First-principles data

silicon dioxide (space group I-42d), electrons as charge carriers by r2SCAN+SOC => Seebeck coefficient at 600 K (doping 1e+18 per cm³) -506 μV/K, Seebeck coefficient at 600 K (doping 1e+19 per cm³) -310 μV/K, Seebeck coefficient at 600 K (doping 1e+20 per cm³) -133 μV/K
palladium(II) selenite (space group P21/m), electrons as charge carriers by HSE06+SOC => Seebeck coefficient at 600 K (doping 1e+18 per cm³) -699 μV/K, Seebeck coefficient at 600 K (doping 1e+19 per cm³) -501 μV/K, Seebeck coefficient at 600 K (doping 1e+20 per cm³) -309 μV/K, Seebeck coefficient at 600 K (doping 1e+21 per cm³) -151 μV/K
AuTeI (space group P21/c), electrons as charge carriers by HSE06+SOC => Seebeck coefficient at 600 K (doping 1e+18 per cm³) -700 μV/K, Seebeck coefficient at 600 K (doping 1e+19 per cm³) -502 μV/K, Seebeck coefficient at 600 K (doping 1e+20 per cm³) -306 μV/K, Seebeck coefficient at 600 K (doping 1e+21 per cm³) -116 μV/K
aluminium antimonide, electrons as charge carriers by r2SCAN+SOC => Seebeck coefficient at 600 K (doping 1e+18 per cm³) -619 μV/K, Seebeck coefficient at 600 K (doping 1e+19 per cm³) -421 μV/K, Seebeck coefficient at 600 K (doping 1e+20 per cm³) -232 μV/K, Seebeck coefficient at 600 K (doping 1e+21 per cm³) -102 μV/K
SnAu2SrS4 (space group I222), mobile holes (h⁺) by HSE06+SOC => Seebeck coefficient at 600 K (doping 1e+18 per cm³) 524 μV/K, Seebeck coefficient at 600 K (doping 1e+19 per cm³) 328 μV/K, Seebeck coefficient at 600 K (doping 1e+20 per cm³) 145 μV/K, Seebeck coefficient at 600 K (doping 1e+21 per cm³) 35 μV/K
Ba3Ir(CN)3 (space group P63/m), holes by HSE06+SOC => Seebeck coefficient at 600 K (doping 1e+18 per cm³) 734 μV/K, Seebeck coefficient at 600 K (doping 1e+19 per cm³) 536 μV/K, Seebeck coefficient at 600 K (doping 1e+20 per cm³) 337 μV/K, Seebeck coefficient at 600 K (doping 1e+21 per cm³) 134 μV/K
AlAg2F5 (space group Immm), mobile holes (h⁺) by HSE06+SOC (remark: The holes are so heavy that they may hop rather than move in bands, which the calculation assumes) => Seebeck coefficient at 600 K (doping 1e+18 per cm³) 841 μV/K, Seebeck coefficient at 600 K (doping 1e+19 per cm³) 643 μV/K, Seebeck coefficient at 600 K (doping 1e+20 per cm³) 445 μV/K, Seebeck coefficient at 600 K (doping 1e+21 per cm³) 253 μV/K
NaBrO2·3H2O (space group P-1), electrons as charge carriers by HSE06+SOC => Seebeck coefficient at 600 K (doping 1e+18 per cm³) -706 μV/K, Seebeck coefficient at 600 K (doping 1e+19 per cm³) -507 μV/K, Seebeck coefficient at 600 K (doping 1e+20 per cm³) -310 μV/K, Seebeck coefficient at 600 K (doping 1e+21 per cm³) -123 μV/K
Sr7H12Br2 (space group P-6), electrons as charge carriers by HSE06+SOC => Seebeck coefficient at 600 K (doping 1e+18 per cm³) -737 μV/K, Seebeck coefficient at 600 K (doping 1e+19 per cm³) -539 μV/K, Seebeck coefficient at 600 K (doping 1e+20 per cm³) -343 μV/K, Seebeck coefficient at 600 K (doping 1e+21 per cm³) -165 μV/K
MgAg2GeTe4 (space group I-42m), mobile holes (h⁺) by r2SCAN+SOC (remark: The undoped crystal's own electrons and holes change the coefficient by 10 μV/K or more up to 10¹⁸ per cm³ at 300 K, up to 10¹⁹ at 600 K and up to 10²⁰ at 900 K, and the second set's often at heavier doping and lower temperature too. Those values, of which some even have their sign reversed, hang on the gap, and on giving electrons and holes the same relaxation time. r2SCAN usually makes a gap too narrow. HSE06 gives these bands a gap of 0.60 eV) => Seebeck coefficient at 600 K (doping 1e+18 per cm³) -30 μV/K, Seebeck coefficient at 600 K (doping 1e+19 per cm³) 277 μV/K, Seebeck coefficient at 600 K (doping 1e+20 per cm³) 186 μV/K, Seebeck coefficient at 600 K (doping 1e+21 per cm³) 83 μV/K
GaYO3 (space group C2/c), mobile holes (h⁺) by r2SCAN+SOC => Seebeck coefficient at 600 K (doping 1e+18 per cm³) 715 μV/K, Seebeck coefficient at 600 K (doping 1e+19 per cm³) 516 μV/K, Seebeck coefficient at 600 K (doping 1e+20 per cm³) 320 μV/K, Seebeck coefficient at 600 K (doping 1e+21 per cm³) 134 μV/K
Li3BS3 (space group Pnma), electrons by r2SCAN+SOC => Seebeck coefficient at 600 K (doping 1e+18 per cm³) -711 μV/K, Seebeck coefficient at 600 K (doping 1e+19 per cm³) -513 μV/K, Seebeck coefficient at 600 K (doping 1e+20 per cm³) -316 μV/K, Seebeck coefficient at 600 K (doping 1e+21 per cm³) -131 μV/K